Calculations on SrPbTi2O6 [Fm-3m] with SevenNet-l3i5 (machine-learned potential) yield a volume of the conventional unit cell of 495.2 Å³ and a number of atoms in the cell of 40.
With LAK, we obtain for MnFe [P4/mmm] a volume of the conventional unit cell of 21.20 Å³ and a number of formula units Z of 1.
Calculations on PbSiGe2 [R3m] with GGA-PBEsol yield a volume of the conventional unit cell (hexagonal axes, 12 atoms) of 312.2 Å³ and a volume per atom of 26.01 Å³.
Calculations on ZnPbHg4S2Se4 [Cm] with r²SCAN yield a volume of the conventional unit cell of 679.9 Å³ and a number of formula units Z of 2.
Calculations on rock-salt KH with revPBE+D3 yield a volume of the conventional unit cell of 177.0 Å³ and a number of formula units Z of 4.
Calculations on Te [R-3m] with r2SCAN+D4 yield a volume of the conventional unit cell (hexagonal axes) of 95.79 Å³ and a number of atoms in the cell of 3.
With rVV10, we obtain for 2H-NbS2 [P63/mmc] a volume of the conventional unit cell of 118.4 Å³, a number of formula units Z of 2 and a volume per atom of 19.73 Å³.
With MACE-MPA-0 (machine-learned potential), we obtain for FePd3Ni12 [P4/mmm] a volume of the conventional unit cell (16 atoms) of 190.4 Å³ and a volume per atom of 11.90 Å³.